With HISS, we obtain for As substituting for Se (As_Se) (site 3 of 3) in a sheet of In4Se3S (1 in 12) (remark: doubtful) an IP of 6.7 eV.
Calculations on Cs3U2NpS9 (P-3m1, no. 164) with HSE06 yield a calculated smallest direct gap of 1.15 eV.